First-principles data

## rock-salt cadmium oxide
DFT-LDA results
unit-cell volume (Z = 4): 99.28 Å³

## PdSrCl4 [I4/mcm]
DFT (r2SCAN) results
unit-cell volume (24 atoms): 612.8 Å³
volume per atom: 25.53 Å³

## CuCo2 [I4/mcm]
MACE-MPA-0 (machine-learned potential) results
unit-cell volume (12 atoms): 144.2 Å³

## Zr3GeO8 [C2/m]
DFT (PBEsol) results
unit-cell volume (24 atoms): 284.7 Å³

## RuZrGe [Ima2]
DFT (r2SCAN) results
unit-cell volume: 593.6 Å³
number of atoms in the cell: 36

## fcc palladium
AM05 results
unit-cell volume (4 atoms): 57.96 Å³

## Ga4ZnMgO8 [F-43m]
DFT (PBEsol) results
unit-cell volume (56 atoms): 583.0 Å³
volume per atom: 10.41 Å³

## CsGeSbCl6 [P312]
PET-OMAD-S (machine-learned potential) results
unit-cell volume (Z = 1): 313.1 Å³

## InTlAsI [Fmmm]
PET-OMat-S (machine-learned potential) results
unit-cell volume (32 atoms): 1071 Å³

## TlTi2Mg [P4/mmm]
DFT (r2SCAN) results
unit-cell volume (Z = 1): 76.84 Å³
volume per atom: 19.21 Å³

## Na2LaBiTeS3 [Pm]
DFT-LDA results
unit-cell volume: 201.6 Å³
number of formula units Z: 1

## C22H32Se4 [P-1]
rVV10 results
unit-cell volume (58 atoms): 538.2 Å³

## GeGa2Te4 [I-4m2]
PET-MAD-S 1.6 (machine-learned potential) results
unit-cell volume: 389.3 Å³
number of formula units Z: 2
volume per atom: 27.81 Å³

## K2Mn3F6 [C2/m]
r²SCAN+U results
unit-cell volume: 474.1 Å³
number of atoms in the cell: 22

## Fe4TaHf3 [P4/mmm]
DFT (r2SCAN) results
unit-cell volume: 120.5 Å³
number of atoms in the cell: 8

## DyPtAu [I4mm]
DFT (r2SCAN) results
unit-cell volume (6 atoms): 119.3 Å³